Simulation summary

1. BaIrIn5 (space group P4/mmm): r2SCAN states at Fermi level with spin-orbit coupling 0.32 per eV per atom
2. PuRhHg (space group Cmcm): r2SCAN states at Fermi level with spin-orbit coupling 1.18 per eV per atom
3. Sc2IrPt (space group Fm-3m): r2SCAN states at Fermi level with spin-orbit coupling 0.54 per eV per atom, cohesive energy with spin-orbit coupling 6.05 eV/atom
4. Sc5AuGa4 (space group P4/mmm, #123): r2SCAN states at Fermi level with spin-orbit coupling 0.49 per eV per atom